rhombohedral SSbTi₂ (space group R3m), neutral interstitial O (Oᵢ), 52-atom cell, from the pure elements / DFT (r2SCAN) / E_form: -1.91 eV
hexagonal MnAu₂Al intermetallic (space group P6₃/mmc), neutral interstitial O (Oᵢ), 32-atom cell, from the pure elements / optB88-vdW (remark: doubtful: it includes the strain energy of another functional's geometry) / E_form: -3.05 eV
rhombohedral strontium aluminum hafnium oxide (Sr₃Al₂Hf₃O₁₂) (space group R3), neutral O self-interstitial (Oᵢ), 40-atom cell, from the pure elements / SCAN (remark: doubtful: it includes the strain energy of another functional's geometry) / E_form: -0.24 eV
trigonal strontium rhodium oxide (SrRh₂O₆) (space group P3̄1m), neutral O self-interstitial (Oᵢ), 27-atom cell, from the pure elements / WC (remark: doubtful: it includes the strain energy of another functional's geometry) / E_form: 0.36 eV
Ca2AuCu (space group P4/mmm), neutral Au vacancy, 32-atom cell, from the pure elements / hybrid DFT (HSE06) (remark: doubtful: it includes the strain energy of another functional's geometry) / E_form: 1.53 eV
trigonal tin platinum selenide (Sn₂PtSe₆) (space group P3̄1m), neutral Pt antisite on the Sn site (PtSn), 27-atom cell, from the pure elements / r²SCAN+rVV10 / E_form: 0.16 eV
orthorhombic niobium molybdenum tin sulfide (NbMoSn₂S₈) (space group Pmm2), neutral Nb antisite on the Sn site (NbSn) (site 2 of 2), 24-atom cell, from the pure elements / DFT (LDA) (remark: doubtful: it includes the strain energy of another functional's geometry) / E_form: -2.46 eV
orthorhombic Cd₄Mg₂SeTe₅ (space group Pmm2), neutral vacancy on the Te sublattice (VTe) (site 3 of 5), 24-atom cell, from the pure elements / DFT (r2SCAN) / E_form: 2.66 eV
monoclinic rubidium sodium copper phosphide (RbNaCuP) (space group P2₁/m), neutral vacancy on the P sublattice (VP), 32-atom cell, from the pure elements / hybrid DFT (HSE06) (remark: doubtful: it includes the strain energy of another functional's geometry) / E_form: 3.54 eV
triclinic calcium copper silicide (CaCu₁₁Si) (space group P1̄), neutral vacancy on the Cu sublattice (VCu) (next to 1 Ca, 12 Cu and 1 Si), 26-atom cell, from the pure elements / DFT (r2SCAN) / E_form: 0.92 eV
trigonal zirconium vanadium molybdenum nitride (ZrV₃Mo₂N₆) (space group P3m1), neutral vacancy on the Zr sublattice (v_Zr), 48-atom cell, from the pure elements / PET-MAD-S 1.6 (machine-learned potential) / E_form: 1.61 eV
monoclinic Y₄Ir₄Ga intermetallic (space group C2/m), neutral vacancy on the Y sublattice (VY) (7-fold site), 27-atom cell, from the pure elements / BEEF-vdW (remark: doubtful: it includes the strain energy of another functional's geometry) / E_form: 3.71 eV
orthorhombic Mn₃Ir₅ intermetallic (space group Cmmm), neutral vacancy on the Mn sublattice (VMn), Mn-rich / DFT (r2SCAN) / E_form: 2.95 eV
orthorhombic barium carbonate (space group Pmmn), neutral vacancy on the Ba sublattice (VBa), Ba-rich / DFT (r2SCAN) / E_form: 9.62 eV
trigonal calcium magnesium hydride (Ca₄Mg₃H₁₄) (space group P31m), neutral Mg antisite on the Ca site (MgCa) (site 2 of 2), 63-atom cell, from the pure elements / hybrid DFT (HSE06) (remark: doubtful: it includes the strain energy of another functional's geometry) / E_form: 1.69 eV
rhombohedral scandium zirconium phosphide (ScZrP₂) (space group R3̄m), neutral interstitial N (Nᵢ), 52-atom cell, from the pure elements / optB88-vdW (remark: doubtful: it includes the strain energy of another functional's geometry) / E_form: 0.85 eV